DFT results

| crystal | space group | theory | result |
|---|---|---|---|
| AlNi3Y4 | Pmm2, orthorhombic | r2SCAN | yttrium 4d density of states at the Fermi energy per eV per yttrium atom 0.72; nickel 3d density of states at the Fermi energy per eV per nickel atom 0.30; aluminum 3p density of states at the Fermi energy per eV per aluminum atom 0.57 |
| Ga4Au3CuY2 | P-4m2, tetragonal | r2SCAN | wavelength at the reflectance minimum 430 nm; minimum reflectance of the dip 43 % |